## In2Si2O7 [C2/m]
MACE-MPA-0 (machine-learned potential) results
conventional cell volume: 273.7 Å³
number of formula units Z: 2

## YZn2Al2 [I4/mmm]
DFT (r2SCAN) results
conventional cell volume: 181.4 Å³
number of formula units Z: 2

## BiCuTe2 [P-3m1]
hybrid DFT (HSE06) results
conventional cell volume (8 atoms): 238.4 Å³
volume per atom: 29.80 Å³

## AlAs [P42/mnm]
DFT (r2SCAN) results
conventional cell volume (Z = 4): 191.6 Å³

## Mg4Cu2S5O [C2/m]
DFT (PBEsol) results
conventional cell volume: 398.6 Å³
number of formula units Z: 2
volume per atom: 16.61 Å³

## SrZnGa2O5 [C2]
DFT (PBEsol) results
conventional cell volume: 229.1 Å³
number of formula units Z: 2

## B2SbAs [P3m1]
PET-MAD-S 1.6 (machine-learned potential) results
conventional cell volume: 63.52 Å³
number of atoms in the cell: 4

## Sr2FeVO6 [Cmmm]
r2SCAN+U results
conventional cell volume (40 atoms): 468.0 Å³

## Zr2CoSi2 [Immm]
DFT (r2SCAN) results
conventional cell volume (Z = 2): 158.0 Å³

## CaHg2Cd [Fm-3m]
r2SCAN+rVV10 results
conventional cell volume: 368.2 Å³
number of formula units Z: 4

## nickel oxide [P42/mmc]
DFT (r2SCAN) results
conventional cell volume (4 atoms): 38.77 Å³

## Sc2PI3 [P4/mmm]
MACE-MPA-0 (machine-learned potential) results
conventional cell volume: 182.6 Å³
number of formula units Z: 1
volume per atom: 30.43 Å³

## FeCoPd4Ni5 [Cm]
DFT (PBEsol) results
conventional cell volume (22 atoms): 266.8 Å³
volume per atom: 12.13 Å³

## Ir2PtGa3 [P4/mmm]
DFT (r2SCAN) results
conventional cell volume (Z = 1): 85.30 Å³

## VNb2W3 [P4/mmm]
TPSS results
conventional cell volume: 95.92 Å³
number of formula units Z: 1

## Ba2PCl [R-3m]
DFT (LDA) results
conventional cell volume (hexagonal axes): 391.1 Å³
number of formula units Z: 3

## Si39C41 [C2]
r2SCANh results
conventional cell volume: 1624 Å³
number of atoms in the cell: 160

## Ga5Al3Sb8 [R3m]
DFT (PBEsol) results
conventional cell volume (hexagonal axes): 1386 Å³
number of atoms in the cell: 48

## Cr3Fe3Sn2 [P-6m2]
MACE-MPA-0 (machine-learned potential) results
conventional cell volume: 112.9 Å³
number of formula units Z: 1

## SnB2TiS6 [R-3]
DFT (PBEsol) results
conventional cell volume (hexagonal axes): 585.6 Å³
number of formula units Z: 3
volume per atom: 19.52 Å³

## NiAs-type IrSb
DFT (PBEsol) results
conventional cell volume: 77.20 Å³
number of atoms in the cell: 4
volume per atom: 19.30 Å³

## tetragonal bismuth oxyiodide [P4/nmm]
r2SCAN+rVV10 results
conventional cell volume (6 atoms): 147.1 Å³
volume per atom: 24.52 Å³

## Cu2CoAl4 [P4/mmm]
DFT (r2SCAN) results
conventional cell volume (Z = 1): 95.06 Å³
volume per atom: 13.58 Å³

## Ta3PdAu2Zn6 [Cmmm]
PET-OMat-S (machine-learned potential) results
conventional cell volume (24 atoms): 381.8 Å³